We ran r²SCAN+rVV10 on Os2OF8 in C2/m and found that its m* of holes at 10° from the normal to (001) is 6.3 m_0 and its hole eff. mass (b direction) is 9.2 m_0.

We ran r²SCAN+rVV10 on C8H24Cl4N2Pb in Cmc2_1 and found that its effective mass of holes in the c direction is 0.45 m_0 and its hole eff. mass (b direction) is 0.47 m_0.

We ran r²SCAN+rVV10 on SnYTlBr6 in P-31c and found that its hole eff. mass (ab plane) is 1.1 m_0 and its effective mass of holes in the c direction is 0.99 m_0.

We ran r²SCAN+rVV10 on Nd[B(OH)4](SO4)·2H2O in P2_1/m and found that its effective mass of holes in the c direction is 7.9 m_0 and its hole eff. mass (b direction) is 19 m_0.

When AgLaSrSeS2 in Cmcm is calculated with r²SCAN+rVV10, the effective mass of holes in the a direction is 0.92 m_0, the effective mass of holes in the c direction is 1.1 m_0 and the hole eff. mass (b direction) is 3.9 m_0.

When ScSr2LiB4O10 in P2_1/c is calculated with DFT-r2SCAN, the hole eff. mass (b direction) is 4.0 m_0.

We ran DFT-r2SCAN on Ca2Rb3F7 in I4/mmm and found that its hole eff. mass (ab plane) is 12 m_0 and its effective mass of holes in the c direction is 42 m_0.

We ran r²SCAN+U on BaMnSe2O8 in R-3 and found that its hole eff. mass (ab plane) is 5.4 m_0 and its effective mass of holes in the c direction is 23 m_0.